Computed values

| Crystal | Space group | Functional | Net moment [μB per atom] |
|---|---|---|---|
| KMgSbTe | P4/nmm | r2SCAN | 0.00 |
| tau1-Fe3Al3Si2 | - | r2SCAN | 0.00 |
| tetragonal Ti2AuZnSb3 | P4/mbm | r2SCAN+rVV10 | 0.00 |
| CsBi(CO3)2 | P21 | r2SCAN+rVV10 | 0.00 |
| orthorhombic NaPtCu | Imma | r2SCAN+rVV10 | 0.00 |
| orthorhombic Hf3O3N2 | Cmcm | HSE06 | 0.00 |
| tetragonal Ca5In2Sb | I4/mcm | r2SCAN | 0.07 |